Computed values

According to r²SCAN, UPd5Ag2 (space group I4/mmm) has a magnetization M of 0.00 μB/atom. According to r²SCAN, Ge2P2S6 (space group P21/c) (at 600 K) has an intragrain lattice thermal conductivity along a for a grain size of 100 nm of 1.2 W/m·K, an intragranular κ_lat along the b axis (grain size 100 nm) of 0.47 W/m·K and a c-axis lattice thermal conductivity of a single 100 nm grain of 0.79 W/m·K. According to HSE, rhombohedral CaYPS (space group R3m, #160) has a second-order elastic constant C44 of 52.76 GPa, a Poisson's ratio (Voigt–Reuss–Hill average) of 0.214, a polycrystalline longitudinal sound velocity of 6.294 km s⁻¹, an aggregate shear-wave velocity V_S of 3.797 km s⁻¹ and a Θ_D (elastic) of 437.8 K. According to r²SCAN, LaRuSiN (space group P4/nmm) has a Drude plasma frequency of 2.44 eV, a r.m.s. Fermi speed of 4.16 ×10⁵ m/s, a resistivity–mean free path product (ρλ) of 36.2 ×10⁻¹⁶ Ω m², a smallest intraband plasma frequency of 2.38 eV, a largest principal plasma frequency of 2.47 eV and a best-axis ρλ of 33.1 ×10⁻¹⁶ Ω m².